DFT results

Q: What does r²SCAN+rVV10 give for CuAsBrCl6 in No. 1?
A: The closest As–Cl contact distance is 2.17 angstrom, the closest Cu–Cl contact distance is 2.23 angstrom and the closest Br–Cl contact distance is 2.36 angstrom.